First-principles data

compound  symmetry  theory  50 K vibrational entropy [J/(mol K)]  100 K vibrational entropy [J/(mol K)]  200 K vibrational entropy [J/(mol K)]  298 K vibrational entropy [J/(mol K)]  600 K vibrational entropy [J/(mol K)]  1000 K vibrational entropy [J/(mol K)]  experiment
calcium ferrite (Fe2CaO4)  -  r2SCAN+U  3.5  21.0  74.9  123.9  231.0  316.4  standard entropy 145.7 J/(mol K) (298 K)
RbAuO  I4/mmm  DFT (r2SCAN)  23.1  51.9  89.4  114.9  163.8  201.3  -
Ni2BaP4  #71  DFT (r2SCAN)  15.4  53.2  128.1  186.2  299.6  387.1  -
Ca2RhTiO6  P21/c  DFT (r2SCAN)  6  37  118  189  342  465  -
ZnMnGeO4  Pnma  r2SCAN+U  9.1  37.1  96.6  146.3  252.0  336.7  -
In2Ga4O9  P-3c1  DFT (r2SCAN)  12  58  171  273  496  680  -
Th2S3-type Ti2O3  -  r2SCAN+U  1.0  9.0  40.0  72.0  145.5  206.0  Ti2O3 (R-3c): standard entropy 18.46 cal/(mol K) (298 K)
spinel MgHo2Se4  -  r2SCAN+rVV10  37.1  102.2  201.6  266.7  385.7  473.9  -
V3GaCoSe8  #160  DFT (r2SCAN)  38  134  303  420  638  802  -
ZnInGaTeSe3  P1  r2SCAN+rVV10  42.7  108.5  206.5  271.6  390.6  479.5  -
PtP2  Pnnm  DFT (r2SCAN)  3.3  14.4  40.8  63.6  110.7  147.6  -
MgPd2Sn  Fm-3m  DFT (r2SCAN)  24.0  64.0  121.2  158.8  226.8  277.2  -
Gd2MoO6  I41/acd  DFT (r2SCAN)  18.0  57.6  135.9  198.9  333.9  442.8  -
GaYSi  #74  DFT (r2SCAN)  8.4  30.0  66.9  93.0  142.8  180.3  -
Ba2SiO2S2  #11  DFT (r2SCAN)  24.5  70.7  145.6  200.2  309.4  395.5  -
ordered Cd0.25Zn0.75Se  #38  r2SCAN+rVV10  11.4  29.4  57.2  75.8  109.6  135.0  -
TiZrPb2O6  #99  DFT (r2SCAN)  37  92  189  265  420  543  -
dehydroxylated pyrophyllite (Al2Si4O11)  -  r2SCAN+rVV10  12  46  136  223  439  632  -
Sn2OF5  C2/m  DFT (r2SCAN)  21.6  67.2  147.2  208.8  334.4  432.8  -
EuIrSi3  I4mm  DFT (r2SCAN)  13.0  45.5  103.5  146.0  228.5  291.0  -
Ga2AlAsTe3  Cm  r2SCAN+rVV10  42.7  105.7  200.2  263.9  381.5  470.4  -
W2AlNaO8  #15  DFT (r2SCAN)  25  76  173  252  424  566  -
MnGaB  Cmmm  DFT (r2SCAN)  4.5  18.6  46.5  68.4  114.3  150.6  -
KH5P2O8  #14  DFT (r2SCAN)  35  90  176  246  419  582  -